Formula & Symmetry & Case & Theory & Intraband plasma energy ħω_p [eV] \\
\hline
AgLi$_4$H$_3$ & R$\bar{3}$m, no. 166 & wavelength: 633, thickness: 10 & r2SCAN, from the optical spectrum & 4.40 \\
PtLi$_2$P & R3m, no. 160 & - & r2SCAN, from the optical spectrum & 5.90 \\
ZnSrN & P4/nmm, no. 129 & - & r2SCAN, from the optical spectrum & 3.23 \\